First-principles data

compound	symmetry	method	NN Ni–Ni separation [Å]	minimum Cr–Ni interatomic distance [Å]	minimum Ni–Ga interatomic distance [Å]
GaNi12Cr3	P4/mmm	r²SCAN	2.48	2.49	2.49